Simulation summary

BaLiGe2 in Pnma, no. 62 by DFT-r2SCAN → plasma energy 2.9 eV, root mean square Fermi speed 0.64 ×10⁶ m/s, states of both spins at Fermi level 0.20 per eV per atom, electron phonon coupling lambda 0.22, transport electron phonon coupling 0.24, phonon energy below which half of the transport coupling lies 13 meV
NiZr3O in Cmcm, no. 63 by DFT-r2SCAN → plasma energy 3.3 eV, root mean square Fermi speed 0.33 ×10⁶ m/s, states of both spins at Fermi level 0.62 per eV per atom, electron phonon coupling lambda 0.64, transport electron phonon coupling 0.68, phonon energy below which half of the transport coupling lies 17 meV
InMgDy in P-62m, no. 189 by DFT-r2SCAN → plasma energy 1.8 eV, root mean square Fermi speed 0.49 ×10⁶ m/s, states of both spins at Fermi level 0.13 per eV per atom, electron phonon coupling lambda 0.09, transport electron phonon coupling 0.10, phonon energy below which half of the transport coupling lies 12 meV
SnAg3Te4 in I-42m, no. 121 by PBEsol with spin–orbit coupling → plasma energy 2.5 eV, root mean square Fermi speed 0.38 ×10⁶ m/s, states of both spins at Fermi level 0.54 per eV per atom, electron phonon coupling lambda 0.36, transport electron phonon coupling 0.35, phonon energy below which half of the transport coupling lies 4.7 meV